First-principles data

## VRe2O9 [Cmc21], (021)-oriented surface
r²SCAN+rVV10 results
surface energy: 0.29 J/m2

## Y2PdAu [P21/m], (001)-oriented surface, Y termination above Pd
r2SCAN meta-GGA results
surface energy: 1.35 J/m2

## YZrMn2C2 [P-4m2], (102)-oriented surface
r²SCAN+rVV10 results
surface energy: 1.76 J/m2

## V3W3Mo2 [Immm], (100)-oriented surface, d_slab = 7.7 Å
r²SCAN+rVV10+SOC results
surface energy: 3.96 J/m2

## Zn2Ge2SbAs3 [C2], (30-1) surface
r²SCAN+rVV10 results
surface energy: 0.81 J/m2

## CrRh2 [P63/mmc], (10-10) surface, 6.9 Å film
GAM results
remark: doubtful: it includes the strain energy of another functional's geometry
surface energy: 2.19 J/m2

## Rh2MoO6 [P42/mnm], (001) surface, ending in half a plane of MoO2 over 2 O
r2SCAN meta-GGA results
surface energy: 1.73 J/m2

## TiTcCoSn [F-43m], (110)-oriented surface, d_slab = 8.7 Å
DFT-LDA results
remark: doubtful: it includes the strain energy of another functional's geometry
surface energy: 2.24 J/m2